Mg3RhCu2 in P4/mmm by DFT-r2SCAN → CIELAB lightness L* 88, CIELAB a* 2, b* 9, chroma in the CIE L*a*b* colour space 9
Fe3Ni in I4/mmm by DFT-r2SCAN → CIELAB lightness L* 82, CIELAB a* 1, b* 1, chroma in the CIE L*a*b* colour space 2